| Crystal | Symmetry | Functional | Result |
|---|---|---|---|
| Rb4TlF5 | I4 | r²SCAN | main component V_zz of the EFG tensor at Rb 1.51 ×10²¹ V/m²; Rb quadrupolar asymmetry parameter η_Q 0.76; Rb quadrupolar coupling magnitude 4.88 MHz; highest Rb NQR frequency 2.66 MHz; main component V_zz of the EFG tensor at Tl -11.9 ×10²¹ V/m²; Tl quadrupolar asymmetry parameter η_Q 0.00 |
| Y2AgC | P21/m | r²SCAN | main component V_zz of the EFG tensor at Ag 3.00 ×10²¹ V/m²; Ag quadrupolar asymmetry parameter η_Q 0.41; main component V_zz of the EFG tensor at C 0.49 ×10²¹ V/m²; C quadrupolar asymmetry parameter η_Q 0.01 |
| Sc5MgZn6 | Immm | r²SCAN | main component V_zz of the EFG tensor at Mg -0.43 ×10²¹ V/m²; Mg quadrupolar asymmetry parameter η_Q 0.16; Mg quadrupolar coupling magnitude 2.07 MHz; highest Mg NQR frequency 0.619 MHz |
| Cs2GaNpBr6 | C2/m | r2SCAN+U | main component V_zz of the EFG tensor at Cs -2.23 ×10²¹ V/m²; Cs quadrupolar asymmetry parameter η_Q 0.54; Cs quadrupolar coupling magnitude 0.185 MHz; highest Cs NQR frequency 0.038 MHz; main component V_zz of the EFG tensor at Ga 0.39 ×10²¹ V/m²; Ga quadrupolar asymmetry parameter η_Q 0.52 |
| Ca5MgTe6 | C2/m | r2SCAN+rVV10 | main component V_zz of the EFG tensor at Mg -0.066 ×10²¹ V/m²; Mg quadrupolar asymmetry parameter η_Q 0.13; Mg quadrupolar coupling magnitude 0.319 MHz; highest Mg NQR frequency 0.095 MHz |
| SrLa2TiN4 | Cmcm | r²SCAN | main component V_zz of the EFG tensor at Sr -2.16 ×10²¹ V/m²; Sr quadrupolar asymmetry parameter η_Q 0.49; Sr quadrupolar coupling magnitude 15.9 MHz; highest Sr NQR frequency 2.60 MHz; main component V_zz of the EFG tensor at La 3.35 ×10²¹ V/m²; La quadrupolar asymmetry parameter η_Q 0.07 |
| AgPb5Cl12 | C2/m | r2SCAN+rVV10 | main component V_zz of the EFG tensor at Ag -5.91 ×10²¹ V/m²; Ag quadrupolar asymmetry parameter η_Q 0.23 |
| Sr3WN3 | P63/m | r²SCAN | main component V_zz of the EFG tensor at N 4.47 ×10²¹ V/m²; N quadrupolar asymmetry parameter η_Q 0.86; N quadrupolar coupling magnitude 2.21 MHz; highest N NQR frequency 2.13 MHz |
| Ta3C2 | R-3m | r²SCAN | main component V_zz of the EFG tensor at C -0.06 ×10²¹ V/m²; C quadrupolar asymmetry parameter η_Q 0.00 |
| C20H40N4P2 | P-1 | r2SCAN+rVV10 | main component V_zz of the EFG tensor at P -12.8 ×10²¹ V/m²; P quadrupolar asymmetry parameter η_Q 0.87 |
| SrCr5S8 | Cm | r²SCAN | main component V_zz of the EFG tensor at Sr -5.25 ×10²¹ V/m²; Sr quadrupolar asymmetry parameter η_Q 0.31; Sr quadrupolar coupling magnitude 38.8 MHz; highest Sr NQR frequency 6.41 MHz |
| Na2CeCu2Se4 | C2/m | r²SCAN | main component V_zz of the EFG tensor at Na 0.39 ×10²¹ V/m²; Na quadrupolar asymmetry parameter η_Q 0.35; Na quadrupolar coupling magnitude 0.993 MHz; highest Na NQR frequency 0.507 MHz; main component V_zz of the EFG tensor at Cu 1.33 ×10²¹ V/m²; Cu quadrupolar asymmetry parameter η_Q 0.62 |
| MgTaVO6 | P42nm | r²SCAN | main component V_zz of the EFG tensor at Mg 0.34 ×10²¹ V/m²; Mg quadrupolar asymmetry parameter η_Q 0.35; Mg quadrupolar coupling magnitude 1.64 MHz; highest Mg NQR frequency 0.480 MHz; main component V_zz of the EFG tensor at Ta 5.50 ×10²¹ V/m²; Ta quadrupolar asymmetry parameter η_Q 0.52 |
| C14H18N2S6 | P-1 | r2SCAN+rVV10 | main component V_zz of the EFG tensor at N -5.66 ×10²¹ V/m²; N quadrupolar asymmetry parameter η_Q 0.16; N quadrupolar coupling magnitude 2.79 MHz; highest N NQR frequency 2.21 MHz |
| Na2ZrMo3O12 | C2/c | r²SCAN | main component V_zz of the EFG tensor at Na 0.56 ×10²¹ V/m²; Na quadrupolar asymmetry parameter η_Q 0.35; Na quadrupolar coupling magnitude 1.41 MHz; highest Na NQR frequency 0.719 MHz; main component V_zz of the EFG tensor at Zr 3.54 ×10²¹ V/m²; Zr quadrupolar asymmetry parameter η_Q 0.17 |
| AgGe2TeSe2 | Cmc21 | r2SCAN+rVV10 | main component V_zz of the EFG tensor at Te -27.6 ×10²¹ V/m²; Te quadrupolar asymmetry parameter η_Q 0.13; main component V_zz of the EFG tensor at Se -18.6 ×10²¹ V/m²; Se quadrupolar asymmetry parameter η_Q 0.23 |